Computed values

| formula | symmetry | functional | result |
|---|---|---|---|
| Sr$_5$Sn$_2$P$_6$ | Pbam | HSE06+SOC | conductivity-to-relaxation-time ratio (undoped, a direction, 600 K) 0.00012 ×10¹⁸ per Ω m s; conductivity-to-relaxation-time ratio (undoped, a direction, 900 K) 0.0048 ×10¹⁸ per Ω m s; undoped conductivity σ along lattice vector b divided by scattering time τ at 600 K 0.00016 ×10¹⁸ per Ω m s; undoped conductivity σ along lattice vector b divided by scattering time τ at 900 K 0.0071 ×10¹⁸ per Ω m s; intrinsic electrical conductivity in the c direction divided by the relaxation time at 600 K 0.00068 ×10¹⁸ per Ω m s; intrinsic electrical conductivity in the c direction divided by the relaxation time at 900 K 0.033 ×10¹⁸ per Ω m s |
| GeSeS | Pmm2 | HSE06+SOC | relaxation-time-normalized electrical conductivity of the undoped crystal at 600 K 0.0011 ×10¹⁸ per Ω m s; relaxation-time-normalized electrical conductivity of the undoped crystal at 900 K 0.038 ×10¹⁸ per Ω m s |